Simulation summary

ZnGa2SiAs4 (I-42m) / DFT (LDA) / unit cell volume 344.5 Å³ / number of formula units Z 2 / volume per atom 21.53 Å³
Ca₄PdAs₂ (Cmmm, no. 65) / r²SCAN+rVV10 / unit cell volume 425.0 Å³ / number of formula units Z 2
Sr₂HfTiO₆ (Fm-3m, no. 225) / DFT-PBEsol / cell volume V 509.7 Å³ / number of formula units Z 4
HfTaRu2 (Fm-3m) / DFT-r2SCAN / cell volume V 259.7 Å³ / number of atoms in the cell 16